A substitutional F impurity at the O site in monoclinic Sr$_{3}$W$_{2}$O$_{9}$ [C2/c, #15] (site 8f at 0.12 0.48 0.91) was studied in r2SCAN with HSE06 band edges (remark: further charges may be stable), where its zero phonon line (hole capture at charge 0) equals 3.57 eV, its relaxation energy (hole capture at charge 0) equals 1.03 eV, its mean phonon energy (hole capture at charge 0) equals 77 meV, its lower bound on the Huang Rhys factor (hole capture at charge 0) equals 13.3, its classical barrier to nonradiative capture (hole capture at charge 0) equals 1.56 eV and its emission peak if radiative (hole capture at charge 0) equals 2.54 eV.